DFT results

hexagonal Y-Al compound Y4Al3 (No. 191); r2SCAN (remark: metallic, and in good metals electrons carry most of the heat); ratio of bulk modulus to shear modulus: 1.47; v_l: 5.30 km/s; shear-wave speed c_s: 3.16 km/s; mean acoustic wave velocity: 3.50 km/s; Θ_D: 359 K; κ_ph,min: 0.77 W m⁻¹ K⁻¹
monoclinic gadolinium hafnium oxide Gd2HfO5 (No. 15); r²SCAN and HSE06; frequency of the strongest IR mode: 331 cm^-1; intensity of the strongest infrared line: 1406 km/mol; sum of infrared (IR) band intensities: 8014 km/mol; highest polar longitudinal optical phonon frequency: 691 cm^-1
Ta3W2Mo2 (P-1); r2SCAN; density of electronic states g(E) within roughly 0.2 eV on either side of the Fermi level: 0.587 states/eV per atom
monoclinic protactinium chloride PaCl5 (No. 15), hole carriers; r²SCAN + spin-orbit coupling; 600 K Seebeck coefficient when doped to 1e+18 carriers per cubic centimeter: 745 uV/K; 600 K Seebeck coefficient when doped to 1e+19 carriers per cubic centimeter: 547 uV/K; 600 K Seebeck coefficient when doped to 1e+20 carriers per cubic centimeter: 350 uV/K; 600 K Seebeck coefficient when doped to 1e+21 carriers per cubic centimeter: 167 uV/K